formula; symmetry; functional; remark; result
ordered CdTe0.8S0.2; R3m; r2SCAN meta-GGA; signs depend on the cell's orientation; "second-harmonic coefficient (d33) -84.9 pm/V; second-harmonic coefficient (d22) 38.5 pm/V; second-harmonic coefficient (d31) 13.4 pm/V"
Sn3Mg; P63/mmc; r2SCAN meta-GGA; -; resistivity times mean free path along worst axis 10.9 ×10⁻¹⁶ Ω m²
ScTiIr2; P4/mmm; r2SCAN meta-GGA; -; "electrons per atom (filled shells, Sc 3d) 1.9; band centre from the Fermi level (filled shells, Sc 3d) -3.48 eV; electrons per atom (filled shells, Ti 3d) 2.8; band centre from the Fermi level (filled shells, Ti 3d) -3.05 eV; electrons per atom (filled shells, Ir 5d) 8.0; band centre from the Fermi level (filled shells, Ir 5d) -3.56 eV"
CdPbSTe; R3m; DFT (PBEsol); -; hole mass (harmonic mean over directions) 0.322 m_e
rhombohedral Ba2NF(10-14) grown on cubic Si(110), fit 3; -; r²SCAN+rVV10; -; "work of separation 1.61 J/m²; shortest distance across 1.68 Å; interface dipole -3.18 eV"
Cr3TiW2; Amm2; MACE-MPA-0 (machine-learned potential); -; lowest optical phonon at the zone centre (negative if imaginary) 120.0 cm⁻¹
VBa2S3F2; Pnma; r2SCAN meta-GGA; -; "rms displacement at 298 K (Ba, a) 0.095 Å; rms displacement at 298 K (Ba, b) 0.100 Å; rms displacement at 298 K (Ba, c) 0.100 Å; rms displacement at 298 K (V, a) 0.102 Å; rms displacement at 298 K (V, b) 0.089 Å; rms displacement at 298 K (V, c) 0.110 Å"
ZnMgBaS3; Cmcm; r2SCAN meta-GGA; -; isochoric specific heat at 298 K 0.429 J/(g K)